DFT results

| compound | space group | method | remark | result |
|---|---|---|---|---|
| CGe<sub>3</sub>Sn<sub>4</sub> | No. 115 | DFT-PBEsol | - | unit cell volume 199.9 Å³; number of atoms in the cell 8 |
| AlO<sub>4</sub>Sb | No. 13 | DFT (r2SCAN) | - | cell volume 119.9 Å³; number of atoms in the cell 12 |
| B<sub>4</sub>Cr<sub>3</sub> | No. 71 | MACE-MPA-0 (machine-learned potential) | - | unit-cell volume 110.9 Å³; number of atoms in the cell 14; volume per atom 7.920 Å³ |
| CoGePt<sub>3</sub>Si<sub>3</sub> | No. 6 | LAK | - | volume of the conventional unit cell 118.1 Å³; number of atoms in the cell 8; volume per atom 14.77 Å³ |
| HfN<sub>2</sub>OTi | No. 107 | DFT (r2SCAN) | - | unit cell volume 156.8 Å³; number of formula units Z 2 |
| Dy<sub>2</sub>FeN<sub>3</sub> | No. 71 | r2SCAN+U | - | unit cell volume 152.2 Å³; number of atoms in the cell 12 |
| VO | Pm-3m | DFT (r2SCAN) | - | cell volume V 59.34 Å³; number of atoms in the cell 6 |
| C<sub>9</sub>H<sub>10</sub>N<sub>2</sub>O<sub>4</sub> | No. 2 | r2SCAN+rVV10 | - | volume of the conventional unit cell 431.5 Å³; number of atoms in the cell 50; volume per atom 8.630 Å³ |
| Mn5Hg3S8 | P3m1 | DFT (r2SCAN) | not the ground state | cell volume V 378.9 Å³; number of formula units Z 1; volume per atom 23.68 Å³ |
| BaEu<sub>4</sub>Y | No. 123 | DFT (r2SCAN) | - | unit-cell volume 263.2 Å³; number of formula units Z 1; volume per atom 43.86 Å³ |
| MoZnAl2 | I-4m2 | DFT (r2SCAN) | - | cell volume V 115.8 Å³; number of formula units Z 2 |
| Mg<sub>4</sub>Te<sub>5</sub>Zn | No. 160 | SevenNet-l3i5 (machine-learned potential) | - | conventional cell volume (hexagonal axes) 1007 Å³; number of formula units Z 3 |
| IrMo<sub>2</sub>Si<sub>3</sub> | No. 123 | TM | - | volume of the unit cell (6 atoms) 80.72 Å³; volume per atom 13.45 Å³ |
| N<sub>4</sub>Sc<sub>4</sub>Ti | No. 87 | DFT (r2SCAN) | - | volume of the unit cell (Z = 2) 221.4 Å³ |
| Al<sub>12</sub>W | No. 204 | DFT (r2SCAN) | - | volume of the conventional unit cell (Z = 2) 428.5 Å³ |
| SnS2 | Fd-3m | MACE-MPA-0 (machine-learned potential) | - | cell volume (Z = 16) 1144 Å³ |
| rhombohedral S | - | HSE06+D3 | - | unit-cell volume (hexagonal axes) 468.8 Å³; number of atoms in the cell 18 |
| IrSiTa | No. 216 | rev-vdW-DF2 | - | volume of the conventional unit cell (12 atoms) 208.4 Å³ |
| MoO<sub>3</sub>S<sub>6</sub>W<sub>2</sub> | No. 65 | DFT-PBE | - | unit cell volume 556.5 Å³; number of atoms in the cell 24 |
| CrMg<sub>3</sub>N<sub>4</sub> | No. 12 | hybrid DFT (HSE06) | - | cell volume 368.1 Å³; number of atoms in the cell 32 |
| BeO<sub>2</sub>Zn | No. 31 | DFT-PBEsol | - | volume of the unit cell 72.49 Å³; number of formula units Z 2 |
| FeZn<sub>7</sub> | No. 225 | DFT (r2SCAN) | - | volume of the conventional unit cell 433.9 Å³; number of formula units Z 4 |
| Hf<sub>3</sub>Mo | No. 71 | r2SCAN+SOC | - | volume of the unit cell (Z = 2) 162.8 Å³ |
| CHf<sub>3</sub>N<sub>3</sub>Zr | No. 221 | MACE-MPA-0 (machine-learned potential) | - | unit cell volume (8 atoms) 95.04 Å³ |